| formula | symmetry | system | theory | result | experimental value |
|---|---|---|---|---|---|
| triclinic CsAgTe | P-1 | - | HSE | calculated band gap 1.99 eV | - |
| tetragonal BaCdPt2Al | I-4m2 | - | AM05 | volume 21.9 Å^3/atom | - |
| orthorhombic V3C2 | Cmcm | - | r²SCAN | calculated band gap 0.00 eV | - |
| rhombohedral MgAu12Al6 | R-3 | - | r²SCAN | reflectivity at 450 nm 64 %; reflectivity at 550 nm 68 %; reflectivity at 633 nm 71 %; reflectivity at 650 nm 71 % | - |
| monoclinic BaSrMgSi2O7 | P21 | V_{Si}, 2a site, fractional coordinates 0.44, 0.47, 0.6, growth limit where the defect forms most readily | r2SCAN with HSE06 band edges | formation energy in the -3 charge state with the Fermi level at the valence band maximum 16.16 eV; formation energy in the -4 charge state with the Fermi level at the valence band maximum 20.74 eV | - |
| ilmenite-type ZnSnO3 | R-3 | - | r²SCAN | lattice thermal conductivity along the most conductive direction at 300 K (dispersion-corrected r2SCAN) 7.61 W/m-K | - |
| tetragonal B4PAsSb2 | I-42m | (001)-plane biaxial strain: -1.5% | TM | volume 14.6 Å^3/atom | - |
| pyrite-type MnS2 | - | - | r2SCAN and PBEsol+U | ε∞ 8.11; phonon contribution to the static permittivity 5.48; refraction index 2.85; birefringence 0.000; normal-incidence reflectivity from ε∞ 0.231; optical polarizability 9.33 Å³ per formula unit | electronic permittivity = 6.139 (hauerite, pyrite type, infrared spectrum), refractive index = 2.69 (hauerite, single crystal, at 671 nm, lithium light) |
| triclinic Mg2SnVO6 | P1 | - | r2SCAN+U | specific heat at constant volume at 298 K 0.586 J/(g K) | - |
| orthorhombic MgSiAsP | I212121 | - | r²SCAN | theoretical density 2.98 g/cc; decomposition energy ΔEd (compound minus competing phases) 5 meV/atom; cohesive energy Ec 3.63 eV atom⁻¹ | - |
| triclinic Ag3PdAuSn | P1 | - | PET-OMat-S (machine-learned potential) | shear modulus (VRH average) 22.64 GPa; Young's modulus (Voigt–Reuss–Hill average) 63.04 GPa; frequency of the highest optical mode at Γ in the computed cell 149.6 cm-1; enthalpy of mixing ΔH_mix from the C2 end members Ag4AuSn and Pd4AuSn -28.19 meV/atom; VRH Poisson's ratio 0.392; longitudinal sound velocity vl (polycrystalline) 3.348 km s⁻¹ | - |
| LiSr2PO | P4/mmm | on the lattice of LiSr2AsO | HSE | calculated band gap 0.79 eV | - |
| Ca2Ir2ZnIn3 | Cm | - | r²SCAN | spectral extent of optical hyperbolicity 0.00 eV; average interband contribution to Im(ε) in the 800–2500 nm range 31 | - |
| cubic Mg3Zr3N | Fd-3m | - | r²SCAN | volume scaling exponent of the magnetic moment 0.38; inverse volume compressibility 96.1 GPa | - |
| Pnma MoO3(100) on I-42d ZnSiAs2(110) | - | - | r2SCAN+rVV10 with HSE06 band edges | valence band lineup (film measured from the substrate) -3.07 eV; conduction band lineup (film measured from the substrate) -1.56 eV | - |
| TaMoReSe6 | Cm | sheet, 1 layer | HSE06+D3 | energy of cleavage 0.34 J/m² | - |
| orthorhombic CoPS | Pbca | T/K = 600 | r²SCAN | heat-carrier mean free path (median) 31 nm; median group velocity of heat-carrying phonons 4.3 km s⁻¹; median lifetime of heat-carrying phonons 7.9 ps | - |
| Sr2MgPt | Cmcm | - | r²SCAN | real permittivity ε′ at 633 nm -6.9; imaginary relative permittivity (2nk) at 633 nm 9.5 | - |
| monoclinic Na2TiO3 | C2/c | mobile electrons | HSE06 with spin–orbit coupling | thermoelectric power (TEP) at 900 K with doping of 1e+18 per cubic centimetre -778 μV K⁻¹; thermoelectric power (TEP) at 900 K with doping of 1e+19 per cubic centimetre -579 μV K⁻¹; thermoelectric power (TEP) at 900 K with doping of 1e+20 per cubic centimetre -382 μV K⁻¹; thermoelectric power (TEP) at 900 K with doping of 1e+21 per cubic centimetre -188 μV K⁻¹ | - |
| R-3m CuGaO2(11-20)/Pbam Ca2SnO4(010) interface | - | - | r2SCAN+rVV10 with HSE06 band edges | valence band lineup (film measured from the substrate) 2.44 eV; conduction band lineup (film measured from the substrate) 0.410 eV | - |
| monoclinic Ag3HgPO4 | P2 | - | HSEsol | volume 14.3 Å^3/atom | - |
| Zr3Ti13 | Amm2 | - | r²SCAN | unscreened Drude ħω_p 3.17 eV; smallest principal value of unscreened ħω_p 3.03 eV; position of the lowest plasmon resonance 9.32 eV; −ε1/ε2 at 633 nm 0.06; αs (opaque sample) 38 %; T_vis of a 10 nm film 16 % | - |
| orthorhombic Ni5RhIn3Sn3 | Pmm2 | - | r²SCAN | D(EF) with spin-orbit interaction 0.52 per eV per atom | - |
| monoclinic CsRb2UCl6 | P21/c | - | r2SCAN+U | Js 0.093 T | - |